1. Rh5Sn (Cmmm): BEEF-vdW electronic density of states near the Fermi level (within about 0.4 eV) 1.230 states/eV per atom
2. GaInCu2Te4 (#82), holes: HSE06+SOC thermopower at 300 K for a doping level of 1e+18 cm⁻³ 427 μV/K, thermopower at 300 K for a doping level of 1e+19 cm⁻³ 238 μV/K, thermopower at 300 K for a doping level of 1e+20 cm⁻³ 88 μV/K, thermopower at 300 K for a doping level of 1e+21 cm⁻³ 28 μV/K
3. CuCa2F6 (#136): r2SCAN+U average volume per atom 14.1 Å3/atom
4. In2AgNaSe3Te (#1): PBEsol electron effective mass m* 0.09 m0
5. Al6HfLi (#123): r2SCAN nearest-neighbour Al–Al distance 2.81 Å, shortest Li–Al distance 2.81 Å, shortest Hf–Al distance 2.84 Å
6. Sc2AsBi (P63/mmc), at 1.5 GPa: PBEsol lowest zone-centre optic mode frequency (negative when imaginary) 60.13 cm⁻¹
7. Na2Cs2P2Se6 (#12): r2SCAN+rVV10 5p orbital population per Cs atom (occupied states) 6.0, barycentre of the filled part of the Cs 5p band referenced to the valence band edge Ev -8.00 eV, 3p orbital population per P atom (occupied states) 3.0, 4p orbital population per Se atom (occupied states) 4.7, barycentre of the filled part of the Se 4p band referenced to the valence band edge Ev -1.87 eV
8. a-Si88H12 (at.%, mass density 2.258 g cm⁻³): r2SCAN+rVV10 (remark: a learned potential made the glass; this method failed its lab check; its conductivities tend to be low) kAF (T = 100 K) 0.415 W m⁻¹ K⁻¹, kAF (T = 150 K) 0.541 W m⁻¹ K⁻¹, kAF (T = 200 K) 0.613 W m⁻¹ K⁻¹, kAF (T = 250 K) 0.657 W m⁻¹ K⁻¹, kAF (T = 400 K) 0.714 W m⁻¹ K⁻¹, kAF (T = 500 K) 0.730 W m⁻¹ K⁻¹
9. chalcopyrite lithium selenoindate, electrons: r2SCAN+SOC peak thermoelectric power factor per relaxation time at 300 K 2.0 ×10¹⁰ W/(m K² s), peak thermoelectric power factor per relaxation time at 600 K 5.3 ×10¹⁰ W/(m K² s), peak thermoelectric power factor per relaxation time at 900 K 9.2 ×10¹⁰ W/(m K² s)
10. potassium azide (#166), shear strain of +6.75% between the [1-100] and [11-20] directions: r2SCAN total (electronic + ionic) dielectric constant 4.2; vs measured: unstrained KN3 (I4/mcm): static permittivity 6.9
11. IrLaP (#109): PBEsol average volume per atom 20.1 Å3/atom
12. ZrCaTlF7 (#63): r2SCAN ΔHf -3.72 eV atom⁻¹
13. Ti3Sn (Pm-3m): PET-MAD-S 1.6 (machine-learned potential) average volume per atom 18.0 Å3/atom
14. RbSmO2(0001) [R-3m] covered by HfO2(101) [P42/nmc]: r2SCAN+rVV10 with HSE06 band edges (remark: 4f levels left out) Ev(HfO2) - Ev(RbSmO2) -5.25 eV, Ec(HfO2) - Ec(RbSmO2) -3.83 eV
15. Heusler InTiCu2(110) surface, slab: large: r2SCAN Ead of H using r²SCAN -0.76 eV
16. KNF5 (#12): r2SCAN+rVV10 elastic stiffness C44 0.5 GPa, elastic stiffness C55 5.2 GPa, elastic stiffness C66 10.0 GPa, elastic stiffness C15 0.7 GPa, elastic stiffness C25 -0.4 GPa, elastic stiffness C35 1.4 GPa